tetragonal Fr4CrS4 (space group P42/nmc, no. 137) by r2SCAN+rVV10 -> formation energy relative to the convex hull 0.0 meV per atom, ρ_calc 5.32 g cm⁻³, E_form (SOC) -1.220 eV atom⁻¹
monoclinic Na2NiCl5 (space group P21/m, no. 11) by r2SCAN+U+rVV10 -> formation energy relative to the convex hull 137 meV per atom, ρ_calc 2.40 g cm⁻³
trigonal K3Cd2PdF9 (space group P-3m1, no. 164) by r2SCAN -> formation energy relative to the convex hull 36 meV per atom, cohesion energy 3.59 eV atom⁻¹, ρ_calc 4.16 g cm⁻³
β-ZnMoO4 by r2SCAN -> formation energy relative to the convex hull 0.0 meV per atom, cohesion energy 5.06 eV atom⁻¹, ρ_calc 5.72 g cm⁻³; vs experiment: ZnMoO4 (P-1): density 4.34 g/cm³